| Crystal | Symmetry | Functional | Remark | Result |
|---|---|---|---|---|
| CrO(PO4) | P4/n, No. 85 | r²SCAN+U+rVV10 | - | total magnetic moment per formula unit 1.00 μB |
| USeAs | P4/nmm | r2SCAN | - | total spin moment per formula unit 2.65 μB |
| PrCrO3 | Pm-3m, No. 221 | PBEsol | - | magnetic moment per formula unit 0.00 μB |
| BeVSi2O6 | C2/c, No. 15 | r²SCAN+U | - | magnetic moment 0.00 μB/formula unit |
| Na2Cr2TiTe6 | C2/m | r²SCAN+rVV10 | - | net magnetic moment 6.00 μB per formula unit |
| Ta2WC3 | R-3m, No. 166 | r2SCAN | - | magnetic moment 0.00 μB per formula unit |
| TaVS4 | P-6m2, No. 187 | LDA | another spin order may be lower | magnetic moment 0.74 μB/formula unit |
| Zr2AsTe2 | R-3m, No. 166 | vdW-DF-cx | - | net moment 0.00 μB/formula unit |
| CsCl-type MgRh | Pm-3m, No. 221 | r2SCAN | - | magnetic moment per formula unit 0.00 μB |
| LaFe4Ge6 | I-42m | r2SCAN | - | total spin moment 0.00 μB/formula unit |
| Ti4CrN4 | I4/m, No. 87 | PBEsol | - | magnetic moment per formula unit 0.27 μB |
| Ge5SeS4 | P2_1/c, No. 14 | r²SCAN+rVV10 | - | total magnetic moment 0.00 μB per formula unit |
| Ti6Ga2C | Fm-3m, No. 225 | r2SCAN | - | magnetic moment per formula unit 2.99 μB |
| SrMgPd | P2_1/c, No. 14 | r2SCAN | - | net moment per formula unit 0.00 μB |
| Bi2CuRhO6 | P21/c | r²SCAN+U | - | magnetic moment 0.01 μB per formula unit |
| C3H5F5N2O2V2 | P2_1, No. 4 | r²SCAN+rVV10 | - | magnetic moment 0.00 μB/formula unit |
| LiCdInS2 | P3m1, No. 156 | PBEsol | - | magnetic moment 0.00 μB/formula unit |
| GaRhF6 | P-42_1m, No. 113 | r2SCAN | - | net magnetic moment per formula unit 0.00 μB |
| Ba4FePaO8 | Cmmm, No. 65 | r2SCAN | - | total spin moment 0.00 μB/formula unit |
| Ti10O19 | C2/m, No. 12 | PBEsol | - | total magnetic moment 0.00 μB/formula unit |
| K4ZrSe4 | P4_2/nmc, No. 137 | r²SCAN+rVV10 | - | net magnetic moment 0.00 μB/formula unit |
| MnSiN2 | Pna2_1, No. 33 | r2SCAN | - | magnetic moment 0.00 μB per formula unit |
| NaAg3Ru2(SO4)6 | P-1, No. 2 | r²SCAN+U | - | net magnetic moment 0.00 μB per formula unit |
| NbIrB | Pnma, No. 62 | PBE | - | net magnetic moment 0.00 μB per formula unit |
| FeTeCl7 | P1, No. 1 | HSE06+D3(BJ) | other calculations of this phase find no net moment | total magnetic moment 5.00 μB per formula unit |
| Fe14InGe | P4/mmm, No. 123 | r2SCAN | - | net magnetic moment 37.74 μB per formula unit |
| WV2O6 | P4_2/mnm, No. 136 | PBE+U | other calculations of this phase find no net moment | net magnetic moment 4.00 μB/formula unit |
| TlSbSe2 | P1, No. 1 | r²SCAN+rVV10 | - | net moment 0.00 μB per formula unit |
| Ba2CuNiN2 | P-1, No. 2 | r2SCAN | - | magnetic moment 0.30 μB per formula unit |
| GeAs | Fm-3m | PBEsol | - | magnetic moment 0.00 μB/formula unit |
| MnNiZn | P4mm, No. 99 | PBE | - | magnetic moment 0.00 μB/formula unit |
| MnCoPd2Ni8 | P-1, No. 2 | r2SCAN | another spin order may be lower | total spin moment per formula unit 11.85 μB |